Q: What does r²SCAN+rVV10 give for a film of Nb5Te4 (110) on Y2O3 (110) (remark: this method failed a lab check: work of separation)?
A: The work of separation per unit area is 0.72 J/m^2.

Q: What does r²SCAN+rVV10 give for P63/mmc Mg(10-11) on Pnma Nb2C(011)?
A: The work of separation per unit area is 2.50 J/m^2, the shortest nearest-neighbour distance across the interface is 2.21 Å and the contact potential difference Φ(Mg) − Φ(Nb2C) is -0.0412 eV.

Task: estimate the r²SCAN+rVV10 result for a film of tetragonal MoO2 (001) on CoSi (100).
Answer: work of separation per unit area 2.08 J/m^2, shortest nearest-neighbour distance across the interface 1.69 Å and contact potential difference Φ(MoO2) − Φ(CoSi) -0.353 eV

Task: estimate the r²SCAN+rVV10 result for a film of ThP (100) on LaZn5 (10-10).
Answer: work of separation per unit area 1.86 J/m^2, shortest nearest-neighbour distance across the interface 2.34 Å and contact potential difference Φ(ThP) − Φ(LaZn5) -1.27 eV

Task: estimate the r²SCAN+rVV10 result for a film of Sn (110) on YSF (10-10), coincidence cell 3 (remark: this method failed a lab check: work of separation).
Answer: work of separation per unit area 0.389 J/m^2

Q: What does r²SCAN+rVV10 give for a film of cubic GaN (111)B on SiC (111)A (F-43m), coincidence cell 4?
A: The work of separation per unit interface area is 7.49 J/m^2, the smallest atom-to-atom distance between the two slabs is 1.82 Å and the interfacial dipole step Δ_dip is -1.25 eV.

Q: What does r²SCAN+rVV10 give for a film of MgAg (111) on Tm (0001)?
A: The work of separation per unit area is 2.46 J/m^2, the shortest nearest-neighbour distance across the interface is 2.69 Å and the contact potential difference Φ(MgAg) − Φ(Tm) is 0.50 eV.

Task: estimate the r²SCAN+rVV10 result for a film of TiRu (110) on NdHg (110).
Answer: work of separation per unit area 2.87 J/m^2, shortest nearest-neighbour distance across the interface 2.67 Å and contact potential difference Φ(TiRu) − Φ(NdHg) 1.09 eV

Task: estimate the r²SCAN+rVV10 result for a film of FeP2 (101) on tetragonal BaTiO3 (100).
Answer: work of separation per unit area 1.87 J/m^2, shortest nearest-neighbour distance across the interface 1.68 Å and interface dipole (ID) 0.314 eV

Task: estimate the r²SCAN+rVV10 result for a film of LaMg3 (111) on rhombohedral Al2O3 (01-12) (remark: this method failed a lab check: work of separation).
Answer: work of separation per unit area 1.67 J/m^2

Task: estimate the r²SCAN+rVV10 result for a film of Na (110) on SrF2 (110), coincidence cell 2 (remark: this method failed a lab check: work of separation).
Answer: work of separation per unit area 0.473 J/m^2

Q: What does r²SCAN+rVV10 give for a film of Pr (0001) on CaO (100) (remark: this method failed a lab check: work of separation)?
A: The work of separation per unit area is 0.76 J/m^2.

Task: estimate the r²SCAN+rVV10 result for a film of LaOCl (001) on BaSnO3 (100).
Answer: work of separation per unit area 0.625 J/m^2, shortest nearest-neighbour distance across the interface 2.68 Å and interface dipole (ID) -0.809 eV

Q: What does r²SCAN+rVV10 give for a film of ZnSnSb2 (110) on AgAlTe2 (110), coincidence cell 3?
A: The work of separation per unit interface area is 0.58 J/m^2, the smallest atom-to-atom distance between the two slabs is 2.41 Å and the interfacial dipole step Δ_dip is -0.05 eV.

Q: What does r²SCAN+rVV10 give for a film of ZnGeAs2 (110) on AlGaAs2 (112) [zincblende (110)], coincidence cell 2?
A: The work of separation per unit interface area is 1.72 J/m^2, the smallest atom-to-atom distance between the two slabs is 2.42 Å and the interfacial dipole step Δ_dip is 0.07 eV.

Task: estimate the r²SCAN+rVV10 result for a film of Pt3Si (11-1) on SrPd2 (111).
Answer: work of separation per unit area 2.80 J/m^2, shortest nearest-neighbour distance across the interface 2.39 Å and contact potential difference Φ(Pt3Si) − Φ(SrPd2) 2.50 eV

Task: estimate the r²SCAN+rVV10 result for a film of CsAgO (100) on trigonal La2O3 (0001).
Answer: work of separation per unit area 0.429 J/m^2, shortest nearest-neighbour distance across the interface 2.25 Å and interface dipole (ID) -1.98 eV

Task: estimate the r²SCAN+rVV10 result for a film of CaCN2 (01-12) on Ca2Ta2O7 (110).
Answer: work of separation per unit area 0.894 J/m^2, shortest nearest-neighbour distance across the interface 2.16 Å and interface dipole (ID) 0.0492 eV

Task: estimate the r²SCAN+rVV10 result for a film of TiTe2 (0001) on AlAs (110) (remark: this method failed a lab check: work of separation).
Answer: work of separation per unit area 0.251 J/m^2

Q: What does r²SCAN+rVV10 give for P63/mmc Co(0001) on P63/mmc C(0001)?
A: The work of separation per unit area is 0.462 J/m^2, the shortest nearest-neighbour distance across the interface is 2.29 Å and the contact potential difference Φ(Co) − Φ(C) is 0.806 eV.

Q: What does r²SCAN+rVV10 give for a film of LiCoO2 (0001) on CuAlSe2 (103)?
A: The work of separation per unit area is 0.653 J/m^2, the shortest nearest-neighbour distance across the interface is 1.88 Å and the interface dipole (ID) is -1.97 eV.

Task: estimate the r²SCAN+rVV10 result for a film of BaS (100) on GaS (0001).
Answer: work of separation per unit area 0.299 J/m^2, shortest nearest-neighbour distance across the interface 3.59 Å and interface dipole (ID) -0.164 eV

Task: estimate the r²SCAN+rVV10 result for a film of trigonal Si3N4 (10-10) on AlN (11-20).
Answer: work of separation per unit area 2.46 J/m^2, shortest nearest-neighbour distance across the interface 1.55 Å and interface dipole (ID) 2.09 eV

Task: estimate the r²SCAN+rVV10 result for a film of Au (100) on tetragonal YSi2 (001).
Answer: work of separation per unit area 2.73 J/m^2, shortest nearest-neighbour distance across the interface 2.34 Å and contact potential difference Φ(Au) − Φ(YSi2) 0.540 eV

Q: What does r²SCAN+rVV10 give for Cmc21 Cs2S3(010) on P2/c InTaO4(110)?
A: The work of separation per unit area is 0.623 J/m^2, the shortest nearest-neighbour distance across the interface is 2.53 Å and the interface dipole (ID) is -1.69 eV.

Q: What does r²SCAN+rVV10 give for a film of Ba2HfS4 (101) on triclinic HfZrO4 (110) [baddeleyite (110)]?
A: The work of separation per unit area is 1.40 J/m^2, the shortest nearest-neighbour distance across the interface is 1.97 Å and the interface dipole (ID) is 0.12 eV.

Task: estimate the r²SCAN+rVV10 result for the ZrO2 (101) (tetragonal zirconia type)/Na (110) interface (remark: this method failed a lab check: a work of adhesion's change between two substrates).
Answer: interface separation energy 0.53 J/m^2, work of adhesion (capped at twice the metal surface energy) 0.53 J/m^2 and angle of contact 0 deg

Q: What does r²SCAN+rVV10 give for a film of BaAg2 (011) on Pt2Si (112)?
A: The work of separation per unit area is 2.02 J/m^2, the shortest nearest-neighbour distance across the interface is 2.52 Å and the contact potential difference Φ(BaAg2) − Φ(Pt2Si) is -3.03 eV.

Q: What does r²SCAN+rVV10 give for a film of RuSi (110) on GaAs (110)?
A: The work of separation per unit area is 1.85 J/m^2, the shortest nearest-neighbour distance across the interface is 2.34 Å and the interface dipole (ID) is 0.66 eV.

Q: What does r²SCAN+rVV10 give for a film of HfGeTe4 (010) on CaF2 (110)?
A: The work of separation per unit area is 0.226 J/m^2, the shortest nearest-neighbour distance across the interface is 3.28 Å and the interface dipole (ID) is 0.340 eV.

Q: What does r²SCAN+rVV10 give for a film of NaCl (100) on LiI (100)?
A: The work of separation per unit area is 0.171 J/m^2, the shortest nearest-neighbour distance across the interface is 2.52 Å and the interface dipole (ID) is -0.334 eV.

Task: estimate the r²SCAN+rVV10 result for a film of SrBi2Ta2O9 (100) on Sb2S3 (100).
Answer: work of separation per unit area 0.42 J/m^2, shortest nearest-neighbour distance across the interface 2.14 Å and interface dipole (ID) -0.12 eV